Task: estimate the r²SCAN result for Au2Cu2SnSb (space group I4mm) (+2% biaxial strain in the (001) plane, other dimensions held) (remark: doubtful).
Answer: energy difference ΔE with respect to the unstrained lattice 8.379 meV atom⁻¹

Q: What does r2SCAN + SOC give for negative charge carriers (e⁻) in HfSeS (space group P3m1, #156) (remark: The undoped crystal's own electrons and holes change the coefficient by 10 μV/K or more up to 10¹⁸ per cm³ at 900 K, and the second set's often at heavier doping and lower temperature too. Those values hang on the gap, and on giving electrons and holes the same relaxation time. r2SCAN usually makes a gap too narrow. HSE06 gives these bands a gap of 1.28 eV)?
A: The Seebeck coefficient (1e+18 cm⁻³ doping, 900 K) is -390 uV/K, the Seebeck coefficient (1e+19 cm⁻³ doping, 900 K) is -546 uV/K, the Seebeck coefficient (1e+20 cm⁻³ doping, 900 K) is -358 uV/K and the Seebeck coefficient (1e+21 cm⁻³ doping, 900 K) is -170 uV/K.

Task: estimate the r2SCAN+rVV10 result for amorphous 23.9Nb₂O₅-21Al₂O₃-29TiO₂-26.1GeO₂ (mol%) (remark: a learned potential made the glass; this method failed its lab check; its conductivities tend to be low).
Answer: κAF(600 K) 1.09 W m-1 K-1

Q: What does HSE06 + SOC give for Hg0.25Mg0.75S0.0625Se0.9375/In0.5Al0.4375Ga0.0625P0.8125Sb0.1875 on Zn0.1875Mg0.8125Se(110)?
A: The Ev(first layer) - Ev(second layer) is -1.029 eV, the calculated bandgap of the first layer is 2.206 eV and the calculated bandgap of the second layer is 1.595 eV.